First-principles data

- Sn$_4$GaAu$_3$Ba$_2$ [No. 115]: r²SCAN reflectance at 450 nm 52 %, reflectance at 550 nm 54 %, reflectance at 633 nm 54 %, reflectance at 650 nm 54 %